First-principles data

compound; space group; functional; formation energy [eV/atom]
Pt2Ni; No. 164; PBEsol; -0.04
Zn4SSeTe2; No. 25; PET-MAD-S 1.6 (machine-learned potential); -0.40